Calculated properties

Formula, Symmetry, Functional, Result
YScAu4, #123, PBEsol + SOC, electron phonon coupling lambda 0.19; three lowest branches share of lambda 27 %; superconducting temperature 0.00 K; superconducting temperature anisotropic 0.00 K; Sommerfeld coefficient with phonon enhancement 5.9 mJ/(K² mol of formula units); states of both spins at Fermi level 0.35 per eV per atom
ordered Hf0.5Zr0.5O2, #65, r2SCAN, band edge's slope at 300 K (valence edge at a fixed lattice) 0.26 meV/K; band edge's zero point shift (valence edge at a fixed lattice) 256 meV; band edge's shift at 300 K (valence edge at a fixed lattice) 297 meV
Ga9NAs8, #157, PET-MAD-S 1.6+D3(BJ) (machine-learned potential), lowest optical phonon at the zone centre (negative if imaginary) 58.37 cm⁻¹
CaZnGe2O6, #15, r2SCAN, field gradient Vzz (Ca) 2.61 ×10²¹ V/m²; field gradient's asymmetry (Ca) 0.44; quadrupole coupling size (Ca) 2.58 MHz; highest NQR line (Ca) 0.541 MHz; field gradient Vzz (Zn) -9.05 ×10²¹ V/m²; field gradient's asymmetry (Zn) 0.09